Calculated properties

Compound & Space group & Method & Result \\
\hline
Pb₂HgZn₂Te₅ & R3m & r²SCAN & cell volume (hexagonal axes) 1092 Å³; number of formula units Z 3 \\
NH₄In₄I₅ & P4̄ & r²SCAN & unit cell volume (Z = 1) 392.0 Å³ \\
Bi₂Br₅Cl & Pm & r2SCAN+rVV10 & unit-cell volume 275.0 Å³; number of formula units Z 1 \\
Ir₃Ge₄ & R3̄m & r²SCAN & conventional cell volume (hexagonal axes) 350.5 Å³; number of formula units Z 3 \\
ScBi₂S₄I & P4/mmm & PET-MAD-S 1.6 (machine-learned potential) & volume of the conventional unit cell (8 atoms) 266.2 Å³ \\
CdV2O6 & C2/m & r²SCAN & cell volume V 245.3 Å³; number of formula units Z 2 \\
Sc₂AgSn & Fm3̄m & AM05 & unit cell volume 328.9 Å³; number of formula units Z 4; volume per atom 20.55 Å³ \\
CuAgSbO₃ & Pc & r²SCAN & cell volume (Z = 4) 323.1 Å³ \\